DFT results

## Cu2NiTeO6 (space group I212121)
r2SCAN+U results
volume of the unit cell: 871.2 Å³
number of formula units Z: 8

## Pd (palladium) (space group Fm3̄m)
DFT-PBEsol results
cell volume (4 atoms): 58.09 Å³

## SmAgUO₅ (space group C2/m)
DFT-r2SCAN results
volume of the conventional unit cell: 911.4 Å³
number of formula units Z: 8
volume per atom: 14.24 Å³

## Ni₂AuGa (space group Fm3̄m)
DFT-r2SCAN results
volume of the unit cell (Z = 4): 208.2 Å³

## Ba(IO₃)₂ (barium iodate) (space group C2/c)
DFT-HSE06 results
cell volume (Z = 4): 688.3 Å³
volume per atom: 19.12 Å³

## Sr₄ZnTiOs₂O₁₂ (space group P1̄)
r2SCAN+U results
unit cell volume (Z = 1): 245.2 Å³

## CaScSn (space group Pnma)
DFT-r2SCAN results
unit cell volume (12 atoms): 339.1 Å³
volume per atom: 28.26 Å³

## Ba₂ScRuO₆ (space group Fm3̄m)
mBEEF results
remark: not the ground state
unit cell volume (40 atoms): 546.9 Å³

## Mg₂ZnSSe₂ (space group I4̄m2)
DFT-r2SCAN results
conventional cell volume (Z = 2): 286.5 Å³

## Fe₁₂V₅O₂₆(PO₄) (space group C2)
r2SCAN+U results
volume of the conventional unit cell: 1162 Å³
number of atoms in the cell: 96

## Sc₂GeSb (space group R3̄m)
MACE-MPA-0 (machine-learned potential) results
volume of the conventional unit cell (hexagonal axes): 279.5 Å³
number of formula units Z: 3
volume per atom: 23.29 Å³

## WMo (space group P2₁/m)
DFT-PBEsol results
volume of the conventional unit cell: 62.05 Å³
number of formula units Z: 2
volume per atom: 15.51 Å³

## RbSrCO₃F (space group P6̄m2)
r2SCAN+D3(BJ) results
unit-cell volume: 114.8 Å³
number of atoms in the cell: 7

## Sc2MoZn (space group P4/mmm)
DFT-PBEsol results
cell volume V (4 atoms): 71.38 Å³

## TlBaVS4 (space group P21/m)
r2SCAN+rVV10 results
unit cell volume (Z = 2): 380.4 Å³

## Li2SiSe3 (space group Cmc21)
DFT-PBEsol results
unit cell volume (24 atoms): 543.8 Å³